First-principles data

Calculations on YCuSi (space group P63/mmc, No. 194) with r2SCAN yield a cell volume (Z = 2) of 111.7 Å³. Calculations on HfMoC2 (space group R3m, No. 160) with PBE yield a cell volume (hexagonal axes) of 171.2 Å³ and a number of atoms in the cell of 12. With SevenNet-0 (machine-learned potential), we obtain for Y4GaN5 (space group Immm, No. 71) a cell volume (Z = 2) of 278.2 Å³. With PET-OMAD-S (machine-learned potential), we obtain for rock-salt KBr a cell volume (8 atoms) of 280.9 Å³. Calculations on WRu8 (space group I4/mmm, No. 139) with r2SCAN yield a cell volume (18 atoms) of 248.7 Å³. Calculations on NiAuAl4 (space group I41/amd, No. 141) with r2SCAN yield a cell volume (24 atoms) of 397.0 Å³. Calculations on PbSnSTe (space group Pmm2, No. 25) with MACE-MPA-0 (machine-learned potential) yield a cell volume of 127.1 Å³, a number of atoms in the cell of 4 and a volume per atom of 31.78 Å³. Calculations on ZrTiVSi3 (space group Amm2, No. 38) with PET-MAD-S 1.6 (machine-learned potential) yield a cell volume (Z = 2) of 186.5 Å³. Calculations on Zr3Ti3Ge2As (space group P-62m, No. 189) with PBEsol yield a cell volume of 157.3 Å³ and a number of formula units Z of 1. With MACE-MPA-0 (machine-learned potential), we obtain for In4SbPBi2 (space group I-4, No. 82) a cell volume of 560.1 Å³ and a number of formula units Z of 2. Calculations on MnCo (space group Imma, No. 74) with r2SCAN yield a cell volume of 99.20 Å³, a number of formula units Z of 4 and a volume per atom of 12.40 Å³. With r2SCAN, we obtain for Li2MnNpS4 (space group P2/m, No. 10) a cell volume (Z = 1) of 153.0 Å³. With SevenNet-l3i5 (machine-learned potential), we obtain for NiO (space group R-3m, No. 166) a cell volume (hexagonal axes) of 56.50 Å³ and a number of atoms in the cell of 6. With r2SCAN, we obtain for IrSi2 (space group Pbca, No. 61) a cell volume of 719.5 Å³ and a number of formula units Z of 16. Calculations on BaTaO3 (space group Pm-3m, No. 221) with PBEsol yield a cell volume of 67.55 Å³, a number of formula units Z of 1 and a volume per atom of 13.51 Å³. With MACE-MPA-0 (machine-learned potential), we obtain for Si3CGe2 (space group P3m1, No. 156) a cell volume (Z = 1) of 106.7 Å³. Calculations on MAX-phase Ta2GaC with MS-PBEl yield a cell volume (Z = 2) of 113.2 Å³. With r2SCAN, we obtain for SrGdPt2As2 (space group P-3m1, No. 164) a cell volume of 133.1 Å³, a number of atoms in the cell of 6 and a volume per atom of 22.18 Å³. Calculations on Sb2S3 (space group P-1) with rVV10 yield a cell volume (Z = 4) of 571.4 Å³ and a volume per atom of 28.57 Å³. With PBEsol, we obtain for Cd2Zn3Se3Te2 (space group R3m, No. 160) a cell volume (hexagonal axes) of 806.3 Å³, a number of atoms in the cell of 30 and a volume per atom of 26.88 Å³. With r2SCANh, we obtain for Y7TiNb8O32 (space group C2) a cell volume of 1151 Å³, a number of formula units Z of 2 and a volume per atom of 11.99 Å³. With PBE, we obtain for Cs2CaPt2 (space group Ibam) a cell volume of 795.8 Å³ and a number of formula units Z of 4. Calculations on CsPbBr3 (space group I4/mcm) with r2SCAN yield a cell volume of 814.7 Å³ and a number of atoms in the cell of 20. With PET-OMat-S (machine-learned potential), we obtain for TaNb3N4 (space group Cmmm, No. 65) a cell volume of 176.4 Å³, a number of formula units Z of 2 and a volume per atom of 11.02 Å³.